Simulation summary

Ag₂BeSiTe₄ (#82), valence-band holes
functional: HSE06 + spin-orbit coupling
maximum S²σ/τ at 300 K: 6.5 ×10¹⁰ W/(m K² s)
maximum S²σ/τ at 600 K: 22 ×10¹⁰ W/(m K² s)
maximum S²σ/τ at 900 K: 39 ×10¹⁰ W/(m K² s)

LaGaOS2 (Pbcm), S vacancy, site 4d at 0.34 0.51 0.25
functional: HSE06
remark: further charges may be stable
(+2/0) CTL above the VBM: 1.62 eV
(+2/0) CTL below the CBM: 1.41 eV

CaGeSeO6 (P312)
functional: HSE06
remark: without LO-TO splitting
highest Γ-point phonon frequency: 759 cm^-1

InS₃Y (#62)
functional: r2SCANh
formation energy from the elements: -1.57 eV/atom

Ca2Ga3Al (Cm)
functional: r²SCAN
average net Bader charge per Ca atom: 1.32 e
average net Bader charge per Ga atom: -1.06 e
average net Bader charge per Al atom: 0.53 e

LaCo2Zn (R-3m)
functional: r²SCAN
magnitude of the Co quadrupole coupling constant: 54.9 MHz
Co NQR frequency ν_NQR (highest line): 11.8 MHz
main component V_zz of the EFG tensor at Zn: 9.58 ×10²¹ V/m²
EFG asymmetry (Zn): 0.00
magnitude of the Zn quadrupole coupling constant: 28.3 MHz
Zn NQR frequency ν_NQR (highest line): 8.48 MHz

LiMnGe2O6 (C2/c)
functional: r2SCAN+U
CBM effective mass: 1.30 m_0

Br₄MgRb₂ (#139)
functional: r2SCAN+rVV10
electron DOS mass m_de: 0.36 m_0
effective conduction band density of states (300 K): 5.4e+18 per cm³
gap to the next-higher conduction band: 0.83 eV
hole effective mass: 2.9 m_0
density-of-states mass m_d* for holes: 5.1 m_0
effective density of states at the valence band edge at 300 K: 2.9e+20 per cm³

film of crystalline Mo₃Ni on amorphous Al₂O₃, interfacial oxygen 7 nm⁻²
functional: r2SCAN with HSE06 band edges
remark: a learned potential made the glass; doubtful
p-type Schottky barrier: 3.314 eV

Ag₅S (#65)
functional: r²SCAN
R(450 nm): 47 %
R(550 nm): 52 %
R(633 nm): 50 %
R(650 nm): 50 %

Ga₅O₁₄SiY₃ (#143)
functional: r²SCAN
B/G: 3.86
compressional wave velocity: 6.10 km s⁻¹
shear wave velocity: 2.68 km s⁻¹
average sound velocity: 3.02 km s⁻¹
characteristic Debye temperature Θ: 394 K
amorphous limit of the lattice thermal conductivity: 1.2 W m⁻¹ K⁻¹

Ca2AlGaNb2O10 (C2)
functional: PBEsol
CBM effective mass: 0.99 m_0

Ga₆MgNi (#166)
functional: r²SCAN
mean imaginary part of the interband dielectric function from 800 to 2500 nm: 83

HfSe₂Te₂Zr (#6)
functional: rVV10
remark: without LO-TO splitting
highest Γ-point phonon frequency: 215 cm^-1

AlGeY(001) surface (#63), terminated by half a plane of Al over YGe
functional: r²SCAN
surface energy: 1.15 J m⁻²

CrO₂ (110) [P4₂/mnm]/InN (112̄0) [P6₃mc]
functional: r2SCAN+rVV10
remark: this method failed a lab check: work of separation
interface separation energy: 1.56 J m⁻²